Simulation summary

full-Heusler Co₂FeGa / r²SCAN / conventional cell volume (Z = 4): 182.5 Å³
C₃TaZr₂ (I4/mmm) / PET-OMat-S (machine-learned potential) / conventional cell volume: 148.4 Å³ / number of atoms in the cell: 12